Crystal & Space group & experimental value & Theory & Result \\
\hline
Ru1 Se1 Zr1 & F-43m, cubic & - & r2SCAN+rVV10 & shear modulus 56 GPa; Young modulus 150 GPa \\
rock-salt NaBr & - & shear modulus = 11.6 GPa, Young's modulus = 29 GPa, Poisson's ratio = 0.26, density = 3.205 g/cm³, bulk modulus = 20.7 GPa (rock salt, 300 K, adiabatic, from single-crystal constants, ultrasonic pulse) & r2SCAN+rVV10 & shear modulus 14.6 GPa; Young modulus 36.4 GPa; lateral contraction ratio ν 0.25; density ρ 3.33 g/cm3; incompressibility K 24.3 GPa; A^U 0.58 \\
PbCl2-type BaBrCl & - & BaBrCl (Pnma): density = 4.5 g/cm³ (Eu-doped) & r2SCAN+rVV10 & shear modulus 7.2 GPa; Young modulus 19.5 GPa; lateral contraction ratio ν 0.35; density ρ 4.33 g/cm3; incompressibility K 21.6 GPa; A^U 3.3 \\
O6 Sr1 Te1 V1 & P312, trigonal & - & r2SCAN & shear modulus 44 GPa; Young modulus 117 GPa \\
Ga1 Ir1 Pd1 Ti1 & I-4m2, tetragonal & - & r2SCAN & shear modulus 82.8 GPa; Young modulus 220 GPa; lateral contraction ratio ν 0.33; density ρ 11.9 g/cm3; incompressibility K 214 GPa; A^U 0.99 \\
Mo2 V1 W1 & P4/mmm, tetragonal & - & r2SCAN & shear modulus 114 GPa; Young modulus 300 GPa; lateral contraction ratio ν 0.31; density ρ 11.8 g/cm3; incompressibility K 266 GPa; A^U 0.39 \\
Na1 Nb1 O2 & P6_3/mmc, hexagonal & - & r2SCAN & shear modulus 112 GPa; Young modulus 273 GPa \\
CaMgPtIn & Amm2 & - & r2SCAN & shear modulus 30.4 GPa; Young modulus 78.7 GPa; lateral contraction ratio ν 0.29; density ρ 6.92 g/cm3; incompressibility K 63.3 GPa; A^U 0.78 \\
Ba6Au3O & Cmc21 & - & r2SCAN & shear modulus 8.5 GPa; Young modulus 22.6 GPa; lateral contraction ratio ν 0.33; density ρ 6.01 g/cm3; incompressibility K 22.7 GPa; A^U 0.54 \\
Cu1 Pd3 & Pm-3m, cubic & - & r2SCAN & shear modulus 53.0 GPa; Young modulus 145 GPa; lateral contraction ratio ν 0.37; density ρ 11.3 g/cm3; incompressibility K 180 GPa; A^U 0.98 \\
Ni6 Ta1 Ti1 & P-6m2, hexagonal & - & r2SCAN & shear modulus 98.2 GPa; Young modulus 258 GPa; lateral contraction ratio ν 0.31; density ρ 10.3 g/cm3; incompressibility K 230 GPa; A^U 0.39 \\
Bi4 Cl21 Sb3 & R3, rhombohedral & - & r2SCAN+rVV10 & shear modulus 6 GPa; Young modulus 17 GPa \\